First-principles data

LaTi2Si2N (I4/mmm)
functional: r2SCAN+D3(BJ)
unit cell volume (12 atoms): 207.3 Å³
volume per atom: 17.27 Å³

nickel trialuminide (P6_3/mmc)
functional: TM
unit cell volume (8 atoms): 112.2 Å³

W-Co-Cu compound WCo4Cu (F-43m)
functional: r²SCAN
remark: doubtful: a missing or small moment may come from starting with too little spin, or none
unit-cell volume (24 atoms): 268.9 Å³

NaTc12Br25 (sodium technetium bromide) (P-1)
functional: r2SCAN+rVV10
unit cell volume: 1078 Å³
number of atoms in the cell: 38

WC-type zirconium monosulfide
functional: HISS
volume of the unit cell: 35.03 Å³
number of atoms in the cell: 2
volume per atom: 17.52 Å³

scandium phosphide (F-43m)
functional: r²SCAN
unit cell volume: 207.7 Å³
number of atoms in the cell: 8

Mg2CaCs4Br4Cl6 (Cmce)
functional: r²SCAN
conventional cell volume: 2315 Å³
number of atoms in the cell: 68

CsSbTe2 (R3m)
functional: HSE03
volume of the conventional unit cell (hexagonal axes): 474.1 Å³
number of atoms in the cell: 12

Sc-Mo compound ScMo2 (Fd-3m)
functional: r²SCAN
volume of the unit cell (Z = 8): 434.6 Å³

TbCdAs (P-6m2)
functional: MACE-MPA-0 (machine-learned potential)
unit cell volume: 69.66 Å³
number of formula units Z: 1

SrCu2PbSb2 (strontium copper lead antimonide) (P-3m1)
functional: MS-PBEl
cell volume V (Z = 1): 152.2 Å³
volume per atom: 25.37 Å³

Ga2SrS2Se2 (Cccm)
functional: PET-OMat-S (machine-learned potential)
conventional cell volume (28 atoms): 735.2 Å³

SbSe2 (C2/m)
functional: r2SCAN+rVV10
volume of the unit cell (24 atoms): 658.6 Å³

Sr2CuRhO6 (I4/m)
functional: r²SCAN
conventional cell volume: 239.2 Å³
number of formula units Z: 2

MoReGaC (molybdenum rhenium gallium carbide) (P-3m1)
functional: HSE
cell volume V: 104.4 Å³
number of formula units Z: 2

Y3ZrO (yttrium zirconium oxide) (Pm-3m)
functional: LAK
unit-cell volume: 119.7 Å³
number of atoms in the cell: 5